Calculated properties

[GGA-PBEsol] NaPdH2 [P4/mmm, No. 123]: M_tot = 0.00 μB per formula unit